| Crystal | Space group | Functional | HSE06-calculated refractive-index anisotropy Δn | Index of refraction calculated with HSE06 | experimental value |
|---|---|---|---|---|---|
| Ag2SeO3 | P2_1/c | HSE06, on the structure from r2SCAN+rVV10, of the electrons alone, at long wavelengths | 0.077 | 2.062 | - |
| thortveitite (Sc2Si2O7) | - | HSE06, on the structure from r2SCAN, of the electrons alone, at long wavelengths | 0.063 | 1.778 | refractive index 1.785 (at 589 nm, middle principal value) |